Computed values

## Ba2 Bi4 Ca3 (P2$_1$/c)
HSE06 with spin–orbit coupling results
thermopower S (undoped, best-conducting direction, 300 K): 335 μV/K
thermopower S (undoped, best-conducting direction, 600 K): 310 μV/K
thermopower S (undoped, best-conducting direction, 900 K): 245 μV/K
S (undoped, second-best conducting axis, 300 K): 46 μV/K
S (undoped, second-best conducting axis, 600 K): 149 μV/K
S (undoped, second-best conducting axis, 900 K): 138 μV/K

## Al1 Mo3 N5 (P4/nmm)
r2SCAN results
heat of formation: -0.5 eV atom⁻¹

## As1 N4 Sr8 (C2/m)
r2SCAN+rVV10 results
plasma frequency: 1.30 eV
rms Fermi velocity ⟨v_F²⟩^(1/2): 3.77 ×10⁵ m/s
ρ$_0$ × λ: 113 ×10⁻¹⁶ Ω m²
minimum plasma energy ħω_p: 0.69 eV
maximum plasma frequency: 1.75 eV
electrical resistivity times electron mean free path (ρ·λ) for transport along the best axis: 60.5 ×10⁻¹⁶ Ω m²

## Nb3V3Ru2 (Amm2), 1 + 1 superlattice
PBEsol results
electronic density of states near the Fermi level (within about 0.4 eV): 0.732 states/eV per atom